{"compound": "Ge3Si", "space_group": "P3m1", "method": "PBEsol", "volume of the unit cell (8 atoms) [Å³]": 177.2}
{"compound": "orthorhombic C₄H₉NSe₃", "space_group": "P2₁2₁2₁", "method": "r2SCAN+D3(BJ)", "volume of the unit cell [Å³]": 912.2, "number of atoms in the cell": 68}
{"compound": "trigonal Mo₃Co₂NiSi₃", "space_group": "P3m1", "method": "HSE06", "volume of the unit cell (9 atoms) [Å³]": 125.1}
{"compound": "GaBiS4", "space_group": "Cmmm", "method": "PBEsol", "volume of the unit cell (12 atoms) [Å³]": 272.8}
{"compound": "hexagonal B₆N₅P", "space_group": "P-6m2", "method": "rev-vdW-DF2", "volume of the unit cell [Å³]": 122.8, "number of formula units Z": 1}
{"compound": "tetragonal CaCo₂B₂N", "space_group": "I4/mmm", "method": "r2SCAN", "volume of the unit cell [Å³]": 123.5, "number of atoms in the cell": 12, "volume per atom [Å³]": 10.29}
{"compound": "tetragonal Au₅In", "space_group": "P4/mmm", "method": "HSE06", "volume of the unit cell [Å³]": 111.5, "number of atoms in the cell": 6, "volume per atom [Å³]": 18.58}
{"compound": "cubic elemental iron", "space_group": "Fm-3m", "method": "vdW-DF-cx", "remark": "doubtful", "volume of the unit cell [Å³]": 39.85, "number of atoms in the cell": 4}
{"compound": "trigonal Ba₂SrNiNb₂O₉", "space_group": "P-3m1", "method": "r2SCAN", "volume of the unit cell [Å³]": 199.2, "number of formula units Z": 1}
{"compound": "rhombohedral CdZnTe₂", "space_group": "R3m", "method": "PBEsol", "volume of the unit cell (hexagonal axes, 12 atoms) [Å³]": 372.1, "volume per atom [Å³]": 31.01}
{"compound": "In2VPO8", "space_group": "Amm2", "method": "PBEsol", "volume of the unit cell [Å³]": 309.0, "number of atoms in the cell": 24}
{"compound": "cubic Sc₂AlTl", "space_group": "Fm-3m", "method": "PET-OMat-S (machine-learned potential)", "volume of the unit cell [Å³]": 345.7, "number of atoms in the cell": 16}
{"compound": "Al2S3", "space_group": "C2/m", "method": "r2SCAN+D3(BJ)", "volume of the unit cell (Z = 4) [Å³]": 445.9}
{"compound": "hexagonal tantalum(IV) telluride", "space_group": "P6₃/mmc", "method": "BEEF-vdW", "volume of the unit cell (Z = 4) [Å³]": 341.1}
{"compound": "Ni2AlFe", "space_group": "P4/mmm", "method": "PET-OMat-S (machine-learned potential)", "volume of the unit cell [Å³]": 46.75, "number of atoms in the cell": 4}
{"compound": "Y2IrSi", "space_group": "Amm2", "method": "PET-OMat-S (machine-learned potential)", "volume of the unit cell [Å³]": 176.4, "number of formula units Z": 2}
{"compound": "purple plague (gold dialuminide)", "method": "SevenNet-l3i5 (machine-learned potential)", "volume of the unit cell [Å³]": 222.9, "number of atoms in the cell": 12}
{"compound": "monoclinic Li₂SrCa₃Mg₄Al₂N₈", "space_group": "C2/m", "method": "r2SCAN", "volume of the unit cell [Å³]": 501.6, "number of atoms in the cell": 40}
{"compound": "tetragonal EuGa₄", "space_group": "I4/mmm", "method": "PBE", "volume of the unit cell [Å³]": 208.4, "number of atoms in the cell": 10}
{"compound": "monoclinic ScCr₂Te₄", "space_group": "C2/m", "method": "PBE", "volume of the unit cell (Z = 2) [Å³]": 371.4}
{"compound": "tetragonal YSc₄", "space_group": "I4/mmm", "method": "r2SCAN", "volume of the unit cell [Å³]": 269.7, "number of atoms in the cell": 10, "volume per atom [Å³]": 26.97}
{"compound": "Zr4In2AlGa", "space_group": "Cmmm", "method": "HSE06", "volume of the unit cell [Å³]": 653.6, "number of formula units Z": 4}
{"compound": "tetragonal BaPd₂SnAs", "space_group": "P4/nmm", "method": "r2SCAN", "volume of the unit cell [Å³]": 225.0, "number of atoms in the cell": 10, "volume per atom [Å³]": 22.50}
{"compound": "tetragonal ZrRh₂Cu", "space_group": "P4/mmm", "method": "r2SCAN", "volume of the unit cell (4 atoms) [Å³]": 59.04}
{"compound": "tetragonal In₄BiTe₂", "space_group": "I4₁/amd", "method": "r2SCAN+rVV10", "volume of the unit cell [Å³]": 905.8, "number of atoms in the cell": 28}
{"compound": "trigonal ScBe₂Ge₂", "space_group": "P-3m1", "method": "r2SCAN", "volume of the unit cell (Z = 1) [Å³]": 78.95}
{"compound": "cubic TaFeCoSi", "space_group": "F-43m", "method": "BEEF-vdW", "volume of the unit cell [Å³]": 202.4, "number of formula units Z": 4}
{"compound": "rhombohedral Au₄InBi", "space_group": "R3", "method": "r2SCAN", "volume of the unit cell (hexagonal axes, 18 atoms) [Å³]": 374.8}
{"compound": "tetragonal YMg₄Pd₂", "space_group": "P4₂/mnm", "method": "r2SCAN", "volume of the unit cell [Å³]": 285.7, "number of atoms in the cell": 14}
{"compound": "rhombohedral Ti₃In₂", "space_group": "R-3m", "method": "MACE-MPA-0 (machine-learned potential)", "volume of the unit cell (hexagonal axes, 15 atoms) [Å³]": 280.3, "volume per atom [Å³]": 18.69}
{"compound": "monoclinic LaScY₂O₆", "space_group": "Cm", "method": "MACE-MPA-0+D3(BJ) (machine-learned potential)", "volume of the unit cell [Å³]": 275.5, "number of formula units Z": 2}
{"compound": "tetragonal CuZnTe₂", "space_group": "I-42d", "method": "PBE", "volume of the unit cell [Å³]": 439.5, "number of atoms in the cell": 16}